Formula & Theory & Remark & Result \\
\hline
TaC (100)/SnS monolayer contact & r2SCAN+rVV10 & the sheet didn't stay whole & unrelaxed work of adhesion 0.833 J m-2; vertical distance between the monolayer and the surface 2.881 angstrom; WF of the contact 3.673 eV; vacuum level shift on adding the 2D layer -0.032 eV \\
Al (110)/InSe monolayer contact & r2SCAN+rVV10 & - & unrelaxed work of adhesion 0.453 J m-2; vertical distance between the monolayer and the surface 2.70 angstrom; WF of the contact 4.071 eV \\
Hf (0001)/InSe monolayer contact & r2SCAN+rVV10 & the sheet didn't stay whole & unrelaxed work of adhesion 4.758 J m-2; vertical distance between the monolayer and the surface 1.989 angstrom; WF of the contact 4.564 eV; vacuum level shift on adding the 2D layer 0.394 eV \\
TaC (100)/HfS2 monolayer contact & r2SCAN+rVV10 & - & unrelaxed work of adhesion 1.073 J m-2; vertical distance between the monolayer and the surface 2.715 angstrom; WF of the contact 3.682 eV; vacuum level shift on adding the 2D layer 1.337 eV \\